## Si: silicon with 1 As and 2 C added, and 2 Si removed, structure 227064
PBEsol results
ΔE vs. initial structure: 0.61 eV